DFT results

Hf2NiGa3 (R-3m, No. 166) / GGA-PBEsol / unit cell volume (hexagonal axes, Z = 3) 278.5 Å³ / volume per atom 15.47 Å³
Al6Sn5 (R-3c, No. 167) / r2SCAN+rVV10 / unit cell volume (hexagonal axes) 1647 Å³ / number of formula units Z 6
α-PbO2-type GeO2 (Pbcn) / TM / unit cell volume 111.6 Å³ / number of atoms in the cell 12
Ra6Ni2O9 (I4/m, No. 87) / r2SCAN+U / unit cell volume 655.5 Å³ / number of atoms in the cell 34
FeRhAl2 (P4/mmm) / r²SCAN / unit cell volume 49.31 Å³ / number of atoms in the cell 4
LiMgCuSn (F-43m, No. 216) / HSE / unit cell volume 267.7 Å³ / number of atoms in the cell 16
Ba3Sn2Te6 (R-3c, No. 167) / HSE / unit cell volume (hexagonal axes, 66 atoms) 2686 Å³
Cd4Fe6Te13 (I-43m, No. 217) / r²SCAN / unit cell volume 1664 Å³ / number of formula units Z 2
diamond cubic silicon (Fd-3m, No. 227) / GFN1-xTB (tight binding) / unit cell volume 175.9 Å³ / number of atoms in the cell 8
Pb4HgSnSe6 (P-3m1, No. 164) / GGA-PBE / unit cell volume (Z = 1) 342.7 Å³
cubic barium fluoride (Fm-3m, No. 225) / DFT-LDA / unit cell volume 224.2 Å³ / number of formula units Z 4
Tl2AsBi (I-42d) / r²SCAN / unit cell volume (Z = 4) 569.9 Å³